DFT results

According to r²SCAN+U, Rb₂NpI₄Br₂ (space group C2/m) has a unit cell volume (Z = 2) of 782.1 Å³.
At the r²SCAN level, NaInGeF₆ (space group P312) shows a unit cell volume (Z = 1) of 151.8 Å³ and a volume per atom of 16.87 Å³.